tetragonal Na2Ga7Ge [P-4m2] by r2SCAN → total magnetic moment 0.00 μB/formula unit